At the HSE06+D3 level, monoclinic Cs2WO2F4 in Cm, No. 8 shows a volume of the unit cell of 337.0 Å³ and a number of atoms in the cell of 18.

At the MS1 level, tetragonal LaFe2C2 in I4/mmm, No. 139 shows a volume of the unit cell (10 atoms) of 122.4 Å³.

At the DFT-r2SCAN level, α-cesium chloride in Pm-3m, No. 221 shows a volume of the unit cell (Z = 1) of 70.98 Å³.

According to r2SCAN+rVV10, orthorhombic Zn2NBr in Pna21, No. 33 has a volume of the unit cell (Z = 4) of 282.1 Å³ and a volume per atom of 17.63 Å³.

At the r2SCAN+rVV10 level, Zr2Ge in I4/mmm shows a volume of the unit cell of 237.8 Å³ and a number of formula units Z of 4.

According to r2SCAN+rVV10, tetragonal Ca4Au3Sb in I4/mmm, No. 139 has a volume of the unit cell of 389.0 Å³ and a number of formula units Z of 2.

At the DFT-HSE06 level, rhombohedral Ca2Mo3O8 in R3m, No. 160 shows a volume of the unit cell (hexagonal axes) of 478.5 Å³ and a number of formula units Z of 3.

According to DFT-r2SCAN, LiCu6Au12 in R-3 has a volume of the unit cell (hexagonal axes) of 884.6 Å³ and a number of formula units Z of 3.

At the DFT-r2SCAN level, orthorhombic lithium antimonate in Fddd, No. 70 shows a volume of the unit cell of 925.6 Å³ and a number of atoms in the cell of 80.

At the r2SCAN+D3(BJ)-ATM+SOC level, orthorhombic YScAg3 in Cmcm, No. 63 shows a volume of the unit cell of 409.9 Å³ and a number of atoms in the cell of 20.

At the MACE-MPA-0+D3(BJ) (machine-learned potential) level, ZnLa2MnO6 in R-3 shows a volume of the unit cell (hexagonal axes, Z = 3) of 360.6 Å³.

At the DFT-r2SCAN level, orthorhombic CaFe4Al6Si2 in Immm, No. 71 shows a volume of the unit cell of 365.0 Å³ and a number of formula units Z of 2.

According to DFT-r2SCAN, rhombohedral Zr2NbN3 in R3m, No. 160 has a volume of the unit cell (hexagonal axes, Z = 3) of 208.1 Å³ and a volume per atom of 11.56 Å³.

At the PET-MAD-S 1.6 (machine-learned potential) level, hexagonal strontium digallide in P6/mmm, No. 191 shows a volume of the unit cell of 76.11 Å³, a number of formula units Z of 1 and a volume per atom of 25.37 Å³.

At the SevenNet-0 (machine-learned potential) level, Ca2ZrTiO6 in R3m shows a volume of the unit cell (hexagonal axes) of 398.7 Å³ and a number of atoms in the cell of 30.

At the DFT-HSE06 level, orthorhombic Ti4LiCu in Cmmm, No. 65 shows a volume of the unit cell of 190.1 Å³, a number of formula units Z of 2 and a volume per atom of 15.84 Å³.

At the DFT-r2SCAN level, rhombohedral NaAuH2 in R-3m, No. 166 shows a volume of the unit cell (hexagonal axes) of 173.4 Å³ and a number of atoms in the cell of 12.

At the DFT-r2SCAN level, rhombohedral ScGa3S6 in R3, No. 146 shows a volume of the unit cell (hexagonal axes) of 570.9 Å³ and a number of formula units Z of 3.

At the rigid-ion Morse (force field) level, trigonal SrMgO2 in P3121, No. 152 shows a volume of the unit cell of 189.1 Å³, a number of formula units Z of 3 and a volume per atom of 15.76 Å³.

At the DFT-r2SCAN level, tetragonal In4WO5 in I-4, No. 82 shows a volume of the unit cell (20 atoms) of 394.6 Å³ and a volume per atom of 19.73 Å³.

According to r2SCAN+rVV10, rhombohedral InGaTe2 in R3m, No. 160 has a volume of the unit cell (hexagonal axes, 12 atoms) of 398.2 Å³.

At the DFT-r2SCAN level, tetragonal KNaCmTaO5 in P4/nmm, No. 129 shows a volume of the unit cell (18 atoms) of 269.6 Å³ and a volume per atom of 14.98 Å³.

According to PET-OMat-S (machine-learned potential), orthorhombic ZrPdSi2 in Pmn21, No. 31 has a volume of the unit cell of 127.1 Å³, a number of formula units Z of 2 and a volume per atom of 15.89 Å³.

At the vdW-DF3-opt2 level, monoclinic WO3 in P21/c shows a volume of the unit cell (Z = 8) of 420.5 Å³ and a volume per atom of 13.14 Å³.